RbLuS2 (R-3m) / r2SCAN meta-GGA / volume of the unit cell (hexagonal axes, 12 atoms): 315.2 Å³
Al2GaN2As (P21, #4) / DFT (PBE) / conventional cell volume (Z = 2): 170.1 Å³